Simulation summary

When the point defect In_Mo in Bi₃InMo₂O₁₂ (C2/c, no. 15) is calculated with r2SCAN with HSE06 band edges, the (3-/2-) defect level above the top of the valence band is 1.26 eV and the (3-/2-) defect level below the bottom of the conduction band is 2.70 eV.

We ran HSE06 on the Mnᵢ-Au_Si complex in silicon and found that its (0/+) defect level above the top of the valence band is 0.46 eV, its (0/+) defect level below the bottom of the conduction band is 0.69 eV, its (-/0) defect level above the top of the valence band is 0.82 eV and its (-/0) defect level below the bottom of the conduction band is 0.33 eV.

We ran r2SCAN with HSE06 band edges on the point defect V_Mg in Mg₂GaPN₄ (Pmn2₁, no. 31) and found that its (2-/-) defect level above the top of the valence band is 1.91 eV and its (2-/-) defect level below the bottom of the conduction band is 2.14 eV.

When the point defect Biᵢ in La₄Bi₂O₉ (P1, no. 1) is calculated with HSE06 (remark: further charges may be stable), the (+/3+) defect level above the top of the valence band is 1.36 eV, the (+/3+) defect level below the bottom of the conduction band is 2.24 eV, the (-/+) defect level above the top of the valence band is 2.35 eV and the (-/+) defect level below the bottom of the conduction band is 1.25 eV.